Calculated properties

FePbTeO6 [P312] by mBEEF => largest on-site spin moment 1.704 μ_B
SiTeS [C2] by PET-OMat-S+D3(BJ) (machine-learned potential) (remark: doubtful: the cell and its end members may not have kept one structure) => mixing enthalpy with respect to Ibam SiS2 and Ibam SiTe2 40.27 meV per atom
Bi3(TeO6)(BO3) [P6_3], T/K = 600 by DFT (r2SCAN) => grain-interior phonon thermal conductivity parallel to a at 100 nm grain size 1.1 W/m·K, phonon thermal conductivity in the b direction inside one 100 nm grain 1.1 W/m·K, c-axis lattice thermal conductivity of a single 100 nm grain 1.3 W/m·K
YPd5Sn2 [Immm] by DFT (r2SCAN) => unscreened Drude plasma frequency ħω_p 4.26 eV, minimum unscreened plasma energy over polarizations 2.94 eV, lowest plasmon excitation energy 11.10 eV, solar absorptance of an opaque sample 42 %, luminous transmittance of a 10 nm thick film 28 %, width of the energy range where the principal components of Re ε differ in sign 0.00 eV
TaS2 (tantalum disulfide), sheet, in-plane uniaxial ε = -2.4%, ⊥ shortest lattice translation by DFT-PBEsol => vacuum work function 5.9 eV
MgSiTeO6 [P-31c] by DFT (r2SCAN) => 298 K rms displacement ⟨u_c²⟩^(1/2) of magnesium atoms 0.074 Å, rms displacement of Mg perpendicular to c at 298 K 0.077 Å, 298 K rms displacement ⟨u_c²⟩^(1/2) of silicon atoms 0.065 Å, rms displacement of Si perpendicular to c at 298 K 0.054 Å, 298 K rms displacement ⟨u_c²⟩^(1/2) of tellurium atoms 0.060 Å, rms displacement of Te perpendicular to c at 298 K 0.047 Å
FeC6O2N6H8 [C2/m] by r2SCAN+rVV10 => n(N 2p) per atom summed over filled states 3.5, occupied N 2p band center relative to the valence band maximum -5.56 eV, n(H 1s) per atom summed over filled states 0.5, occupied H 1s band center relative to the valence band maximum -6.75 eV
TlFeS2 [C2/m] by MS0 (remark: not the ground state; doubtful) => average DOS within approximately ±0.4 eV of the Fermi level 0.758 states/eV per atom
BaSrMgSn [F-43m] by DFT (r2SCAN) => Ba 5d partial density of states at the Fermi level per eV per Ba atom 0.30, Sr 4d partial density of states at the Fermi level per eV per Sr atom 0.23, Sn 5s partial density of states at the Fermi level per eV per Sn atom 0.038, Sn 5p partial density of states at the Fermi level per eV per Sn atom 0.11
BaCu2SnSeS3 [P1] by r2SCAN and r2SCAN+rVV10 (remark: signs depend on the cell's orientation) => ionic contribution to the electro-optic coefficient r22 1.28 pm/V, ionic contribution to the electro-optic coefficient r43 -0.76 pm/V, ionic contribution to the electro-optic coefficient r32 -1.64 pm/V, ionic contribution to the electro-optic coefficient r11 -1.00 pm/V, ionic contribution to the electro-optic coefficient r21 0.12 pm/V, ionic contribution to the electro-optic coefficient r62 0.72 pm/V
Eu2ZnCoO2S2 [P3m1] by r2SCAN+U => mean combined spin moment of each Co atom and the polarization it induces 2.8 μ_B
Cu2ZnSnSe4 (CZTSe) [I-42m], geometry optimized with HSE06 by PBEsol with ACBN0's U's => computed band gap 0.2 eV [experiment: Cu2ZnSnSe4 (tetragonal, I-4): band gap 1.0 eV]